Computed values

We ran PBEsol against the same mixture on V$_4$C$_2$N [P4$_1$22] (compare: mixture) and found that its PBEsol energy relative to the mixture of competing phases is 37 meV atom⁻¹.
When K$_2$TiSiO$_5$ [C2/m] (compare: mixture) is calculated with PBEsol against the same mixture, the PBEsol energy relative to the mixture of competing phases is 31 meV atom⁻¹.
We ran PBEsol against the same mixture on intermetallic Ni$_3$CdZn$_2$ [P4/mmm] (compare: mixture) and found that its PBEsol energy relative to the mixture of competing phases is 21 meV atom⁻¹.
When YTaN$_2$ (yttrium tantalum nitride) [P6$_3$/mmc] (compare: mixture) is calculated with PBEsol against the same mixture, the PBEsol energy relative to the mixture of competing phases is -32 meV atom⁻¹.
When WMoO$_6$ (tungsten molybdenum oxide) [Pmc2$_1$] (compare: mixture) is calculated with PBEsol against the same mixture, the PBEsol energy relative to the mixture of competing phases is 64 meV atom⁻¹.
We ran PBEsol against the same mixture on intermetallic YNi$_2$RhPt$_2$ [Cmmm] (compare: mixture) and found that its PBEsol energy relative to the mixture of competing phases is 20 meV atom⁻¹.
We ran PBEsol against the same mixture on Ni7Cd2B7 [Cmcm] (compare: mixture) and found that its PBEsol energy relative to the mixture of competing phases is 26 meV atom⁻¹.
We ran PBEsol against the same mixture on PbP$_2$O$_7$ [P2$_1$2$_1$2$_1$] (compare: mixture) and found that its PBEsol energy relative to the mixture of competing phases is 78 meV atom⁻¹.
When Li$_4$Fe$_2$Ti$_2$O$_9$ (lithium iron titanium oxide) [Cmmm] (compare: mixture) is calculated with PBEsol against the same mixture, the PBEsol energy relative to the mixture of competing phases is 68 meV atom⁻¹.